DFT results

- ZrV2N in Cmmm: MS-B86bl unit-cell volume (8 atoms) 107.5 Å³
- zinc-blende SiGe: DFT-PBEsol unit cell volume (8 atoms) 169.9 Å³